First-principles data

* CoPt4 (space group R-3m, #166): DFT (r2SCAN) stiffness coefficient c11 431 GPa, stiffness coefficient c12 190 GPa, stiffness coefficient c13 172 GPa, stiffness coefficient c33 362 GPa, stiffness coefficient c44 42.2 GPa, stiffness coefficient c14 -13.7 GPa
* Gd2V2O7 (space group Fd-3m): r²SCAN+U stiffness coefficient c11 345 GPa, stiffness coefficient c12 134 GPa, stiffness coefficient c44 80.8 GPa
* Ca2LaNbO6 (space group Pc, #7): DFT (r2SCAN) stiffness coefficient c46 -5.5 GPa
* Mn5Fe(PO4)6 (space group P1): r²SCAN+U stiffness coefficient c11 214 GPa, stiffness coefficient c12 102 GPa, stiffness coefficient c13 113 GPa, stiffness coefficient c22 238 GPa, stiffness coefficient c23 96.4 GPa, stiffness coefficient c33 199 GPa
* AgC2O2 (space group P2_1/c, #14): r²SCAN+rVV10 stiffness coefficient c46 -2.5 GPa
* InNbO4 (space group Pnc2, #30): DFT (r2SCAN) stiffness coefficient c11 282 GPa, stiffness coefficient c12 150 GPa, stiffness coefficient c13 95.4 GPa, stiffness coefficient c22 260 GPa, stiffness coefficient c23 135 GPa, stiffness coefficient c33 213 GPa
* Ca2PdZn (space group P21/m): DFT (r2SCAN) stiffness coefficient c44 20.3 GPa, stiffness coefficient c55 19.0 GPa, stiffness coefficient c66 23.1 GPa, stiffness coefficient c15 3.1 GPa, stiffness coefficient c25 0.4 GPa, stiffness coefficient c35 -6.1 GPa
* MgAl2Si6O16 (space group P1, #1): DFT (r2SCAN) stiffness coefficient c24 18.0 GPa, stiffness coefficient c25 4.5 GPa, stiffness coefficient c26 -1.7 GPa, stiffness coefficient c34 18.3 GPa, stiffness coefficient c35 6.6 GPa, stiffness coefficient c36 -0.2 GPa
* Ba8Ge2P (space group C2/m): DFT (r2SCAN) stiffness coefficient c44 12.7 GPa, stiffness coefficient c55 10.7 GPa, stiffness coefficient c66 14.2 GPa, stiffness coefficient c15 0.7 GPa, stiffness coefficient c25 -1.0 GPa, stiffness coefficient c35 -2.5 GPa
* La2ScZrPt2 (space group Ibam, #72): DFT (r2SCAN) stiffness coefficient c44 13.0 GPa, stiffness coefficient c55 34.7 GPa, stiffness coefficient c66 12.6 GPa
* YTa2Fe9 (space group R-3m): DFT (r2SCAN) stiffness coefficient c11 302 GPa, stiffness coefficient c12 97.8 GPa, stiffness coefficient c13 93.9 GPa, stiffness coefficient c33 307 GPa, stiffness coefficient c44 85.5 GPa, stiffness coefficient c14 11.9 GPa
* Tl4SnSe3 (space group I4/mcm, #140): r²SCAN+rVV10 stiffness coefficient c11 64.3 GPa, stiffness coefficient c12 28.4 GPa, stiffness coefficient c13 30.1 GPa, stiffness coefficient c33 52.3 GPa, stiffness coefficient c44 22.9 GPa, stiffness coefficient c66 18.2 GPa
* monoclinic ZnSiO3 pyroxene: DFT (r2SCAN) stiffness coefficient c11 126 GPa, stiffness coefficient c12 44.7 GPa, stiffness coefficient c13 63.5 GPa, stiffness coefficient c22 122 GPa, stiffness coefficient c23 92.4 GPa, stiffness coefficient c33 298 GPa
* filled skutterudite UFe4P12: DFT (r2SCAN) stiffness coefficient c11 354 GPa, stiffness coefficient c12 79.7 GPa, stiffness coefficient c44 128 GPa
* Ag2ZnSnTeS3 (space group Cm, #8): r²SCAN+rVV10 and r²SCAN stiffness coefficient c46 -0.8 GPa
* MnSeO4 (space group Cmcm): r²SCAN+U stiffness coefficient c44 37.9 GPa, stiffness coefficient c55 40.7 GPa, stiffness coefficient c66 25.9 GPa
* MgMn3Se4 (space group Pmn21): r²SCAN+rVV10 stiffness coefficient c11 73.4 GPa, stiffness coefficient c12 44.6 GPa, stiffness coefficient c13 42.3 GPa, stiffness coefficient c22 71.7 GPa, stiffness coefficient c23 41.6 GPa, stiffness coefficient c33 80.0 GPa
* Ca2ZrS4 (space group Pbam, #55): DFT (r2SCAN) stiffness coefficient c11 105 GPa, stiffness coefficient c12 49.6 GPa, stiffness coefficient c13 35.6 GPa, stiffness coefficient c22 78.2 GPa, stiffness coefficient c23 45.3 GPa, stiffness coefficient c33 125 GPa
* La2Au4Al3Sn (space group P-4m2, #115): DFT (r2SCAN) stiffness coefficient c11 151 GPa, stiffness coefficient c12 52.8 GPa, stiffness coefficient c13 86.3 GPa, stiffness coefficient c33 136 GPa, stiffness coefficient c44 45.8 GPa, stiffness coefficient c66 35.2 GPa
* ScHfCoRu (space group F-43m, #216): DFT (r2SCAN) stiffness coefficient c11 274 GPa, stiffness coefficient c12 97.1 GPa, stiffness coefficient c44 73.3 GPa
* Zr2TiPt4Sb4 (space group I-42m, #121): DFT (r2SCAN) stiffness coefficient c11 183 GPa, stiffness coefficient c12 99.5 GPa, stiffness coefficient c13 97.3 GPa, stiffness coefficient c33 188 GPa, stiffness coefficient c44 58.1 GPa, stiffness coefficient c66 65.3 GPa
* Hf8C3N4 (space group C2/m, #12): DFT (r2SCAN) stiffness coefficient c11 504 GPa, stiffness coefficient c12 120 GPa, stiffness coefficient c13 122 GPa, stiffness coefficient c22 492 GPa, stiffness coefficient c23 120 GPa, stiffness coefficient c33 490 GPa
* YAg6Al6 (space group Immm, #71): DFT (r2SCAN) stiffness coefficient c11 144 GPa, stiffness coefficient c12 67.9 GPa, stiffness coefficient c13 69.7 GPa, stiffness coefficient c22 201 GPa, stiffness coefficient c23 51.9 GPa, stiffness coefficient c33 173 GPa
* LuP3O9 (space group Cc, #9): DFT (r2SCAN) stiffness coefficient c46 8.4 GPa